Computed values

crystal; symmetry; method; conventional cell volume [Å³]; number of atoms in the cell
ZnHfF6; No. 84; DFT (r2SCAN); 177.4; 16